When tin-119 Mössbauer spectra of monoclinic Sn5O6 [P21/c] is calculated with r²SCAN+rVV10, the mean IS (vs. CaSnO3 or SnO2) is 2.08 mm/s.